DFT results

formula; space group; method; result
Sc3Ru3As2P; P-62m; r2SCAN meta-GGA; "energy above hull 0.0 meV/atom; cohesive energy 5.63 eV/atom; states at Fermi level 0.30 per eV per atom; unenhanced Sommerfeld coefficient 6.30 mJ/(mol K²); density 7.29 g/cm³"
Ti2MoNi; P4/mmm; r2SCAN meta-GGA; "lowest optical phonon at the zone centre (negative if imaginary) 111.3 cm⁻¹; mean linear thermal expansion coefficient at 300 K 8.197 10⁻⁶/K; thermal expansion coefficient across the c axis at 300 K 9.794 10⁻⁶/K; thermal expansion coefficient along the c axis at 300 K 5.002 10⁻⁶/K; mean Grüneisen parameter at 300 K 1.550; heat capacity at constant pressure at 300 K 96.40 J/(mol K)"
Y2NiTiO6; P21/c; r2SCAN+U; "isochoric heat capacity (50 K) 23 J/(mol K); isochoric heat capacity (100 K) 73 J/(mol K); isochoric heat capacity (200 K) 154 J/(mol K); isochoric heat capacity (298 K) 194 J/(mol K); isochoric heat capacity (600 K) 233 J/(mol K); isochoric heat capacity (1000 K) 243 J/(mol K)"
DyNi4P2; P42/mnm; r2SCAN meta-GGA; "energy above hull 7 meV/atom; states at Fermi level 0.71 per eV per atom; unenhanced Sommerfeld coefficient 11.76 mJ/(mol K²); density 8.59 g/cm³"